DFT results

crystal	symmetry	functional	energy above the convex hull [meV per atom]	cohesive energy per atom [eV per atom]	N(EF) [per eV per atom]	bare electronic specific heat coefficient γ [mJ/(mol K²)]	mass density [g/cm3]	formation energy with SOC [eV per atom]
monoclinic La2ThPuSe4	P2/m	r2SCAN+rVV10	7	5.71	0.63	11.92	8.27	-2.023